Simulation summary

formula	symmetry	method	remark	result
Cu2 V3	I4/mmm, No. 139	SevenNet-l3i5 (machine-learned potential)	doubtful: it relaxed to a cell whose proportions differ from the given one's by over 8%	volume of the conventional unit cell 129.8 Å³; number of formula units Z 2
Ti2AlN MAX phase	-	DFT (PBEsol)	-	volume of the conventional unit cell 102.9 Å³; number of atoms in the cell 8
Ag1 Na2 S3 Sb1	Cm, No. 8	DFT (r2SCAN)	-	volume of the conventional unit cell (Z = 2) 335.7 Å³; volume per atom 23.98 Å³
LaB8	P6/mmm	DFT (PBEsol)	-	volume of the conventional unit cell 135.5 Å³; number of formula units Z 1
Al4PSbAs2	I-4	DFT (r2SCAN)	-	volume of the conventional unit cell 379.8 Å³; number of formula units Z 2
calcium peroxide	Immm, No. 71	hybrid DFT (HSE06)	-	volume of the conventional unit cell 76.57 Å³; number of atoms in the cell 6; volume per atom 12.76 Å³
AgCu3In2	Amm2	MACE-MPA-0 (machine-learned potential)	-	volume of the conventional unit cell (Z = 2) 197.2 Å³
V1 W8	I4/mmm, No. 139	DFT (PBEsol)	-	volume of the conventional unit cell (Z = 2) 277.1 Å³
cubic lead zirconium oxide	-	DFT (PBE)	-	volume of the conventional unit cell 74.09 Å³; number of atoms in the cell 5
Al1 C4 Ru1 Ti6	P-6m2, No. 187	DFT (PBEsol)	-	volume of the conventional unit cell (12 atoms) 143.7 Å³
CaLu2O4	Pnma	hybrid DFT (HSE06)	-	volume of the conventional unit cell (Z = 4) 371.8 Å³
Al2 N5 Sc3	C2/m, No. 12	PET-OMAD-S (machine-learned potential)	-	volume of the conventional unit cell 202.2 Å³; number of atoms in the cell 20
ZrSn3O8	Pmmm	DFT (PBEsol)	-	volume of the conventional unit cell 148.5 Å³; number of formula units Z 1
Co4 Cu1 Ti5	P4/mmm, No. 123	DFT (r2SCAN)	-	volume of the conventional unit cell 135.5 Å³; number of atoms in the cell 10
Cd2NiC10N4O8H14Cl4	P-1	hybrid DFT (HSE06)	-	volume of the conventional unit cell (43 atoms) 549.4 Å³
BaZnSb2O5	Pnma	DFT (r2SCAN)	-	volume of the conventional unit cell 639.0 Å³; number of formula units Z 4